Simulation summary

According to r²SCAN with spin–orbit coupling, holes in Zn2SnTe4 (space group P-42m) (remark: The undoped crystal's own electrons and holes change the coefficient by 10 μV/K or more up to 10¹⁹ per cm³ at 300 K, up to 10²⁰ at 600 K and up to 10²⁰ at 900 K, and the second set's often at heavier doping and lower temperature too. Those values, of which some even have their sign reversed, hang on the gap, and on giving electrons and holes the same relaxation time. r2SCAN usually makes a gap too narrow. HSE06 gives these bands a gap of 0.19 eV) has a peak τ-scaled power factor σS²/τ at 300 K under the constraint abs(S) ≥ 100 μV K⁻¹ of 5.1 ×10¹⁰ W/(m K² s) and a peak τ-scaled power factor σS²/τ at 600 K under the constraint abs(S) ≥ 100 μV K⁻¹ of 21 ×10¹⁰ W/(m K² s).